Calculated properties

formula & space group & functional & result \\
\hline
MgZn4Co6O16 & Cm & r2SCAN+U & zz component of the Mg electric-field-gradient tensor in its principal axis system 1.72 ×10²¹ V/m²; Mg quadrupolar asymmetry parameter η$_Q$ 0.92; Mg quadrupolar coupling constant C$_Q$ (absolute value) 8.27 MHz; highest-frequency Mg NQR line 2.22 MHz \\
SrLaAgAu & Amm2, #38 & DFT-r2SCAN & zz component of the Sr electric-field-gradient tensor in its principal axis system 2.40 ×10²¹ V/m²; Sr quadrupolar asymmetry parameter η$_Q$ 0.64; Sr quadrupolar coupling constant C$_Q$ (absolute value) 17.7 MHz; highest-frequency Sr NQR line 2.85 MHz; zz component of the La electric-field-gradient tensor in its principal axis system 5.19 ×10²¹ V/m²; La quadrupolar asymmetry parameter η$_Q$ 0.42 \\